Computed values

HfTi2O in Cmmm | r²SCAN | bulk modulus B_0 161 GPa
Cu2CdSnTe3S in Cm, Mg on Cu's site, in the growth that favours it most | r²SCAN+rVV10 with HSE06 band edges | ΔH_f (E_F = E_VBM + E_g/2) 1.05 eV